Computed values

Task: estimate the PET-MAD-S 1.6 (machine-learned potential) result for tetragonal GaAu2TiLa (I-4m2, No. 119).
Answer: unit cell volume (10 atoms) 211.7 Å³

Task: estimate the r²SCAN+rVV10 result for rhombohedral As2S2Se (R3m, No. 160).
Answer: cell volume V (hexagonal axes, Z = 3) 317.7 Å³

Q: What does r²SCAN+U give for AgFe2CrOF8 (Pnma)?
A: The cell volume V (52 atoms) is 666.6 Å³.

Task: estimate the DFT (PBEsol) result for orthorhombic Ni4Sr2GeP3 (Amm2, No. 38) (remark: doubtful: it relaxed to a cell whose proportions differ from the given one's by over 8%).
Answer: unit cell volume 314.5 Å³, number of atoms in the cell 20 and volume per atom 15.73 Å³

Q: What does r²SCAN+rVV10 give for trigonal YGeI (P-3m1, No. 164)?
A: The unit cell volume is 176.3 Å³ and the number of formula units Z is 2.

Q: What does DFT (PBEsol) give for PtFe2Ni5 (Cmmm)?
A: The unit cell volume is 180.8 Å³ and the number of atoms in the cell is 16.

Q: What does DFT (PBEsol) give for tetragonal Zn4SSeTe2 (P-4m2, No. 115)?
A: The cell volume V is 194.0 Å³, the number of formula units Z is 1 and the volume per atom is 24.25 Å³.

Q: What does r²SCAN+D3(BJ) give for monoclinic C7H8Se (P2_1, No. 4)?
A: The unit cell volume is 338.7 Å³ and the number of atoms in the cell is 32.

Task: estimate the HSE06 hybrid DFT result for MgSrF2 (R-3m).
Answer: volume of the conventional unit cell (hexagonal axes, Z = 3) 231.5 Å³

Q: What does r2SCAN meta-GGA give for orthorhombic Mn2CuBaKS4 (Cmme, No. 67)?
A: The unit cell volume is 804.2 Å³, the number of atoms in the cell is 36 and the volume per atom is 22.34 Å³.

Q: What does DFT (PBEsol) give for orthorhombic Ga3As2Sb (Imm2, No. 44)?
A: The unit-cell volume (12 atoms) is 294.2 Å³ and the volume per atom is 24.51 Å³.

Task: estimate the r2SCAN meta-GGA result for CeCu2Zn3 (P6/mmm).
Answer: volume of the unit cell (6 atoms) 98.28 Å³

Task: estimate the DFT (PBE) result for cubic AgPtMg2 (Fm-3m, No. 225).
Answer: volume of the conventional unit cell (Z = 4) 273.1 Å³

Q: What does r2SCAN meta-GGA give for tetragonal thallium gallium diselenide (TlGaSe2) (I4/mcm, No. 140)?
A: The volume of the unit cell is 427.2 Å³, the number of formula units Z is 4 and the volume per atom is 26.70 Å³.

Task: estimate the SevenNet-0 (machine-learned potential) result for tetragonal AlKMg2Te4 (I-42m, No. 121) (remark: doubtful: it relaxed to a cell whose proportions differ from the given one's by over 8%).
Answer: unit cell volume (Z = 2) 578.3 Å³ and volume per atom 36.14 Å³

Q: What does r2SCAN meta-GGA give for orthorhombic Pt2FeCa2 (Immm, No. 71)?
A: The unit-cell volume is 208.2 Å³ and the number of formula units Z is 2.

Task: estimate the DFT (PBEsol) result for trigonal Ga2Au2LaSr (P-3m1, No. 164).
Answer: volume of the conventional unit cell 142.4 Å³, number of formula units Z 1 and volume per atom 23.74 Å³

Task: estimate the r2SCAN meta-GGA result for tetragonal Zn2CaSi2 (I4/mmm, No. 139).
Answer: volume of the unit cell (10 atoms) 178.8 Å³ and volume per atom 17.88 Å³

Task: estimate the r2SCAN meta-GGA result for orthorhombic GaAl2Mo3Sb3 (Fmm2, No. 42).
Answer: volume of the unit cell (Z = 4) 615.6 Å³

Task: estimate the HSE06 hybrid DFT result for CdScAsS (R3m).
Answer: unit cell volume (hexagonal axes) 324.1 Å³ and number of atoms in the cell 12

Task: estimate the PBE+U result for rhombohedral strontium cobalt vanadate (SrCo2V2O8) (R-3, No. 148).
Answer: unit cell volume (hexagonal axes) 493.7 Å³, number of atoms in the cell 39 and volume per atom 12.66 Å³

Q: What does r2SCAN meta-GGA give for SrCa3Cu4N4 (P-4m2)?
A: The cell volume is 187.9 Å³ and the number of formula units Z is 1.

Q: What does r2SCAN meta-GGA give for Ti3Te (P21/m)?
A: The unit cell volume (Z = 2) is 149.6 Å³.

Q: What does DFT (PBEsol) give for wurtzite BeTe (P63mc)?
A: The volume of the unit cell is 88.32 Å³ and the number of formula units Z is 2.